Calculated properties

Calculations on Ta6GeSe11 [P3] (far pair) with r2SCAN+D3(BJ)-ATM+SOC (remark: doubtful: it includes the strain energy of another functional's geometry) yield a pairwise interaction energy ΔE_int (positive = repulsive) of 0.187 eV. With r²SCAN, we obtain for Mn6Co6WGe5 [Cm] (close pair) (remark: doubtful: it includes the strain energy of another functional's geometry) a pairwise interaction energy ΔE_int (positive = repulsive) of -0.755 eV. Calculations on Mg₉AlPd₄Cu₂ intermetallic [P1, #1] (pair in the close arrangement) with PET-OMat-S (machine-learned potential) yield a pairwise interaction energy ΔE_int (positive = repulsive) of 0.070 eV.